DFT results

We ran r²SCAN on La$_{2}$Ir$_{4}$CuP$_{3}$ (P$\bar{4}$m2, #115) and found that its shear modulus is 78.5 GPa, its elastic modulus is 207 GPa, its Poisson's ratio is 0.32, its crystallographic density D$_{x}$ is 11.8 g cm⁻³, its inverse volume compressibility is 187 GPa and its universal anisotropy index A^U is 0.10.

When Hf$_{2}$ZrPd$_{4}$As$_{4}$ (Pm, #6) is calculated with r²SCAN, the shear modulus is 55.2 GPa, the elastic modulus is 146 GPa, the Poisson's ratio is 0.32, the crystallographic density D$_{x}$ is 9.81 g cm⁻³, the inverse volume compressibility is 133 GPa and the universal anisotropy index A^U is 0.22.

We ran r2SCAN+rVV10 on Rh4InBi12 (Im-3) and found that its shear modulus is 37.4 GPa, its elastic modulus is 97.6 GPa, its Poisson's ratio is 0.30, its crystallographic density D$_{x}$ is 11 g cm⁻³, its inverse volume compressibility is 82.7 GPa and its universal anisotropy index A^U is 0.52.

When C8H14N4O (P-1) is calculated with r2SCAN+rVV10, the shear modulus is 6.2 GPa, the elastic modulus is 15.9 GPa, the Poisson's ratio is 0.28, the crystallographic density D$_{x}$ is 1.34 g cm⁻³, the inverse volume compressibility is 11.2 GPa and the universal anisotropy index A^U is 3.9.

When TaNiRuPd (Pmmm, #47) is calculated with r²SCAN, the shear modulus is 120 GPa, the elastic modulus is 310 GPa, the Poisson's ratio is 0.29, the crystallographic density D$_{x}$ is 13.3 g cm⁻³, the inverse volume compressibility is 250 GPa and the universal anisotropy index A^U is 0.75.

When CuSbSe (Pnma, #62) is calculated with r²SCAN, the shear modulus is 24.6 GPa, the elastic modulus is 64.7 GPa, the Poisson's ratio is 0.31, the crystallographic density D$_{x}$ is 5.90 g cm⁻³, the inverse volume compressibility is 58.0 GPa and the universal anisotropy index A^U is 0.89.

We ran r2SCAN+rVV10 on C$_{6}$H$_{8}$MnO$_{4}$S$_{2}$ (P2$_{1}$2$_{1}$2, #18) and found that its shear modulus is 13.2 GPa, its elastic modulus is 33.5 GPa, its Poisson's ratio is 0.27, its crystallographic density D$_{x}$ is 2.10 g cm⁻³, its inverse volume compressibility is 21.0 GPa and its universal anisotropy index A^U is 1.2.

We ran r²SCAN on NdCu₄Ag (F4̄3m) and found that its shear modulus is 36.3 GPa, its elastic modulus is 98.3 GPa, its Poisson's ratio is 0.35, its crystallographic density D$_{x}$ is 9.07 g cm⁻³, its inverse volume compressibility is 112 GPa and its universal anisotropy index A^U is 0.03.